{"formula": "sodium yttrium indium fluoride (NaYIn2F6)", "sg": "Fm-3m", "xc": "DFT-r2SCAN", "net magnetic moment [μB per formula unit]": 0.00}
{"formula": "K4(O2)F2", "sg": "C2/m", "xc": "r²SCAN+rVV10", "net magnetic moment [μB per formula unit]": 0.00}
{"formula": "Sr4PCl5", "sg": "Immm", "xc": "DFT-r2SCAN", "net magnetic moment [μB per formula unit]": 0.00}
{"formula": "xenotime terbium phosphate", "xc": "DFT-r2SCAN", "remark": "4f moments left out", "net magnetic moment [μB per formula unit]": 0.00}
{"formula": "potassium strontium platinum oxide (K3Sr2PtO6)", "sg": "C2/m", "xc": "DFT-r2SCAN", "net magnetic moment [μB per formula unit]": 0.00}
{"formula": "FeCo3PtNi3", "sg": "P-4m2", "xc": "DFT-PBE", "remark": "another spin order may be lower", "net magnetic moment [μB per formula unit]": 9.64}
{"formula": "Na4SiS4 (sodium orthothiosilicate)", "sg": "P-43m", "xc": "r²SCAN+rVV10", "net magnetic moment [μB per formula unit]": 0.00}
{"formula": "Bi3SBr7", "sg": "P3m1", "xc": "r²SCAN+D4", "net magnetic moment [μB per formula unit]": 0.00}
{"formula": "MnCu8", "sg": "I4/mmm", "xc": "rev-vdW-DF2", "remark": "not the ground state", "net magnetic moment [μB per formula unit]": 3.94}
{"formula": "MnCo2Al", "sg": "Fm-3m", "xc": "r²SCAN-L", "net magnetic moment [μB per formula unit]": 4.03}
{"formula": "Cu5CoPt2Ni6", "sg": "Cm", "xc": "DFT-PBEsol", "remark": "another spin order may be lower", "net magnetic moment [μB per formula unit]": 5.01}
{"formula": "ScAs2Te2", "sg": "R-3m", "xc": "r²SCAN+rVV10", "net magnetic moment [μB per formula unit]": 0.00}